DFT results

RhPd2Cu [R3m] by HSE06 → calculated electronic band gap 0.00 eV
W2Se3Te [P3m1, no. 156], under biaxial strain of +1.5% in the (0001) plane by GW (G0W0@PBEsol) → calculated electronic band gap 1.01 eV
MgAl2GeO6 [R3, no. 146] by HSE06 → calculated electronic band gap 6.51 eV
NiCr2ZrO6 [P2/c, no. 13] by r²SCAN+U+rVV10 → calculated electronic band gap 2.93 eV